DFT results

At the r2SCAN level, KLiS3Zr (P2_1/m) shows a first-neighbor distance r(Li–S) of 2.35 Å, a first-neighbor distance r(Zr–S) of 2.48 Å and a first-neighbor distance r(K–S) of 3.22 Å.
At the HSE03 level, MoRu2Ni (P4/mmm) (remark: without LO-TO splitting) shows a highest optical phonon frequency at Γ of 238 cm⁻¹.